{"compound": "ZnIn2SnP4", "space_group": "I-42m", "system": "Li on Zn's site", "method": "r²SCAN with HSE06 band edges", "(0/−) level relative to the valence band maximum [eV]": 0.03, "(0/−) level's depth below the conduction band minimum [eV]": 1.42}
{"compound": "Co21Re2B6", "space_group": "Fm-3m", "method": "DFT-r2SCAN", "reflectivity (450 nm) [%]": 55, "reflectivity (550 nm) [%]": 59, "reflectivity (633 nm) [%]": 61, "reflectivity (650 nm) [%]": 61}
{"compound": "Ca3NF3", "space_group": "P2_1/m", "method": "GAM", "remark": "doubtful: it includes the strain energy of another functional's geometry", "heat of formation [eV atom⁻¹]": -2.6}
{"compound": "ruthenium(10-11)/titanium monosilicide (001) interface, coincidence cell 4", "method": "r²SCAN+rVV10", "W_sep [J/m^2]": 4.87, "shortest distance across the interface [Å]": 2.27, "Φ(Ru) − Φ(TiSi) [eV]": 1.02}
{"compound": "MgMnSc4S8", "space_group": "R3m", "method": "DFT-r2SCAN", "principal component of the electric field gradient at the magnesium site [×10²¹ V/m²]": 0.31, "Mg-site field-gradient asymmetry parameter": 0.00, "modulus of the magnesium nuclear quadrupole coupling e²Qq/h [MHz]": 1.48, "highest nuclear quadrupole resonance frequency of magnesium [MHz]": 0.445, "principal component of the electric field gradient at the manganese site [×10²¹ V/m²]": -0.067, "Mn-site field-gradient asymmetry parameter": 0.00}
{"compound": "RbNa2BiCl6", "space_group": "R3", "method": "r²SCAN+rVV10", "number of electrons in occupied 4p states per Rb atom": 6.0, "rubidium 4p band centre (filled states only, valence band top at zero) [eV]": -8.62, "number of electrons in occupied 6s states per Bi atom": 2.0, "bismuth 6s band centre (filled states only, valence band top at zero) [eV]": -8.61, "number of electrons in occupied 6p states per Bi atom": 1.8, "number of electrons in occupied 3p states per Cl atom": 5.6}
{"compound": "ZrCa2O4", "space_group": "Pbam", "system": "Cl substitutional on O, site 4g at 0.23 0.04 0", "method": "r²SCAN with HSE06 band edges", "remark": "further charges may be stable", "luminescence band width at room temperature for capture of a hole by the defect with charge 0 [eV]": 0.66}
{"compound": "ordered Ta0.5Nb0.5S2", "space_group": "P-6m2", "method": "r²SCAN+rVV10", "heat of formation [eV atom⁻¹]": -1.2}